| Formula | Space group | Functional | Remark | Result | experiment |
|---|---|---|---|---|---|
| Ba2InWO6 | I4/mmm | r2SCAN+U | - | antiferromagnetic ordering temperature 14 K; mean-field transition temperature TMF 34 K; Weiss temperature -37 K; magnon bandwidth 18 meV; fastest spin-wave speed 11 km/s | - |
| LiFe(SO4)(OH) | P2_1/c, monoclinic | r2SCAN+U | - | antiferromagnetic ordering temperature 44 K; mean-field transition temperature TMF 102 K; Weiss temperature -79 K; magnon bandwidth 15 meV; fastest spin-wave speed 5.2 km/s | - |
| MgMnSb2S4Br2 | C2/m, monoclinic | r2SCAN+rVV10 | - | antiferromagnetic ordering temperature 34 K; mean-field transition temperature TMF 63 K; Weiss temperature -49 K; magnon bandwidth 9.6 meV; fastest spin-wave speed 5.5 km/s | - |
| Co2SiO4 | Pnma | r2SCAN+U | - | antiferromagnetic ordering temperature 34 K; mean-field transition temperature TMF 53 K; Weiss temperature -34 K; magnon bandwidth 14 meV; fastest spin-wave speed 2.2 km/s; slowest spin-wave velocity vsw 0.99 km/s | Néel temperature = -224 °C, Curie-Weiss temperature = -65 K (orthorhombic) |
| Sr2MoO4 | Immm, orthorhombic | DFT-r2SCAN | - | antiferromagnetic ordering temperature 355 K; mean-field transition temperature TMF 782 K; magnon bandwidth 338 meV; fastest spin-wave speed 89 km/s | - |
| Cs3MoBr6 | P2_1/c, monoclinic | r2SCAN+U+rVV10 | - | antiferromagnetic ordering temperature 0.89 K; mean-field transition temperature TMF 1.3 K; Weiss temperature -1.9 K; magnon bandwidth 0.27 meV | - |
| Ag2CuPtO4 | P2/m, monoclinic | DFT-r2SCAN | - | antiferromagnetic ordering temperature 107 K; mean-field transition temperature TMF 269 K; Weiss temperature -222 K; magnon bandwidth 197 meV; fastest spin-wave speed 94 km/s; slowest spin-wave velocity vsw 2.9 km/s | - |
| Na2CrH5 | Pnma, orthorhombic | DFT-r2SCAN | - | antiferromagnetic ordering temperature 55 K; mean-field transition temperature TMF 220 K; Weiss temperature -219 K; magnon bandwidth 38 meV; fastest spin-wave speed 14 km/s | - |
| La2MgVO6 | P21/c | r2SCAN+U | - | antiferromagnetic ordering temperature 3.6 K; mean-field transition temperature TMF 9.1 K; Weiss temperature -8.2 K; magnon bandwidth 4.9 meV; fastest spin-wave speed 3.3 km/s | - |
| Na2NiZr(P2O7)2 | P1 | r2SCAN+U | - | antiferromagnetic ordering temperature 2.8 K; mean-field transition temperature TMF 6.7 K; Weiss temperature -6.7 K; magnon bandwidth 1.8 meV; fastest spin-wave speed 1.5 km/s; slowest spin-wave velocity vsw 0.08 km/s | - |
| Cs2RbCrH6 | Fm-3m | DFT-r2SCAN | - | antiferromagnetic ordering temperature 2.1 K; mean-field transition temperature TMF 3.0 K; Weiss temperature -5.0 K; magnon bandwidth 0.69 meV | - |
| Na2MnP5O15 | P2_1/m, monoclinic | r2SCAN+U | - | antiferromagnetic ordering temperature 2.5 K; mean-field transition temperature TMF 11 K; Weiss temperature -11 K; magnon bandwidth 1.5 meV; fastest spin-wave speed 1.1 km/s; slowest spin-wave velocity vsw 0.07 km/s | - |
| TlLa2FeO6 | P2_1/c, monoclinic | DFT-r2SCAN | - | antiferromagnetic ordering temperature 53 K; mean-field transition temperature TMF 98 K; Weiss temperature -195 K; magnon bandwidth 17 meV; fastest spin-wave speed 11 km/s | - |
| Na2MnGeO4 | Pc, monoclinic | r2SCAN+U | - | antiferromagnetic ordering temperature 2.5 K; mean-field transition temperature TMF 3.7 K; Weiss temperature -2.3 K; magnon bandwidth 0.46 meV; fastest spin-wave speed 0.23 km/s; slowest spin-wave velocity vsw 0.10 km/s | - |
| HfTi2 | P6/mmm, hexagonal | DFT-r2SCAN | The state that began with all its spins parallel has lost its moments, and lies 15 meV per spin above this order in r2SCAN, which is far less than parallel spins do in the model. So its spins don't follow the model, and none of these values can be relied on | antiferromagnetic ordering temperature 452 K; mean-field transition temperature TMF 551 K; magnon bandwidth 540 meV; slowest spin-wave velocity vsw 110 km/s | - |
| V3O2F5 | Immm, orthorhombic | r2SCAN+U | - | antiferromagnetic ordering temperature 59 K; mean-field transition temperature TMF 106 K; Weiss temperature 100 K; magnon bandwidth 44 meV; fastest spin-wave speed 1.3 km/s; slowest spin-wave velocity vsw 0.61 km/s | - |